First-principles data

compound, space group, case, method, remark, result
trigonal ordered CdSe0.5S0.5, "P3m1, #156", -, r2SCAN with spin–orbit coupling, -, ratio of a-axis electrical conductivity to relaxation time at 600 K without doping 4.8e-05 ×10¹⁸ per Ω m s; ratio of a-axis electrical conductivity to relaxation time at 900 K without doping 0.0039 ×10¹⁸ per Ω m s; σcc/τ at zero doping and T = 600 K 4.5e-05 ×10¹⁸ per Ω m s; σcc/τ at zero doping and T = 900 K 0.0037 ×10¹⁸ per Ω m s
orthorhombic Sr2MgBi2, "Cmc2_1, #36", holes in the valence band, r2SCAN with spin–orbit coupling, "The undoped crystal's own electrons and holes change the coefficient by 10 μV/K or more up to 10¹⁸ per cm³ at 600 K and up to 10¹⁹ at 900 K, and the second set's often at heavier doping and lower temperature too. Those values hang on the gap, and on giving electrons and holes the same relaxation time. r2SCAN usually makes a gap too narrow. HSE06 gives these bands a gap of 0.47 eV", Seebeck coefficient S at T = 900 K and doping concentration 1e+19 cm⁻³ 337 uV/K; Seebeck coefficient S at T = 900 K and doping concentration 1e+20 cm⁻³ 192 uV/K; Seebeck coefficient S at T = 900 K and doping concentration 1e+21 cm⁻³ 58 uV/K
tetragonal Ca2Rh, "I4/mmm, #139", -, r2SCAN+rVV10, -, avg. Im ε_inter for λ from 800 to 2500 nm 20
amorphous Si18Sb16Te52.1Se13.9, -, -, r2SCAN+D3, a learned potential made the glass, formation energy per atom (ΔEf) -0.061 eV/atom
cubic Na8GeAs4, "Fd-3m, #227", "Ge on the As site, under the most favorable growth conditions for the defect", r2SCAN with HSE06 band edges, further charges may be stable, "E_f(q = +2, EF = E_VBM) 0.65 eV; E_f(q = 0, EF = E_VBM) 0.87 eV; E_f(q = -1, EF = E_VBM) 2.07 eV"
TiN (001)–SrO (110) interface, -, -, r2SCAN+rVV10 with HSE06 band edges, -, Schottky barrier to the conduction band 0.557 eV
β-magnesium molybdate, -, "H interstitial, under the most favorable growth conditions for the defect", r2SCAN with HSE06 band edges, -, "E_f(q = +1, EF = E_VBM) -2.19 eV; E_f(q = 0, EF = E_VBM) 1.44 eV; E_f(q = -1, EF = E_VBM) 6.18 eV"
orthorhombic ScHfPd4Si2, "Amm2, #38", "substitutional In on the Si site (next to 6 Pd and 3 Sc), site fraction 1/8", LDA, doubtful: it includes the strain energy of another functional's geometry, ΔE_sub 1.4 eV
Nb5W5Mo2, C2/m, -, r2SCAN, -, ωp 6.49 eV; Fermi velocity vF (rms) 7.45 ×10⁵ m/s; figure of merit ρ0λ 9.22 ×10⁻¹⁶ Ω m²; lowest plasma frequency ωp 6.14 eV; largest intraband plasma frequency 6.87 eV; ρ × λ (best axis) 8.35 ×10⁻¹⁶ Ω m²
Ti2MoGe2Si4, C222, -, revTPSS, -, N(E) within ~0.2 eV of EF 0.293 states/eV per atom
RbLaSiO4, P212121, -, r2SCAN, -, formation energy from the elements -3.2 eV/atom
triclinic Ge7Si25, "P1, #1", "missing Ge atom, Wyck. 1a, frac. coords. 1.0 0.99 0.25, most defect-favoring growth limit", r2SCAN with HSE06 band edges, further charges may be stable, formation energy with the Fermi level at midgap 3.69 eV
SrPtF6, R-3m, -, r2SCAN, -, minimum platinum–fluorine bond distance d_min 1.94 Å; minimum strontium–fluorine bond distance d_min 2.69 Å
TaNb3As4Se4, C2, at 5 GPa, r2SCAN, -, a-axis length 6.183 Å; unit cell dimension b 12.18 Å; unit-cell parameter c 6.182 Å; ρ 8.143 g/cc; mean NN distance 2.603 Å; shortest Nb–neighbor distance in the first coordination shell 2.652 Å
alpha-tungsten disilicide, -, -, HSE06 with spin–orbit coupling, -, intrinsic Seebeck coefficient at room temperature with DOS scattering 1 uV/K; intrinsic Seebeck coefficient at 600 K with DOS scattering 2 uV/K; intrinsic Seebeck coefficient at 900 K with DOS scattering 1 uV/K
RbAu(SeO4)2, C2/m, -, HSE06, -, calculated Eg^dir 3.19 eV; calculated band gap including spin-orbit coupling 3.27 eV; calculated min. direct gap (incl. SOC) 3.27 eV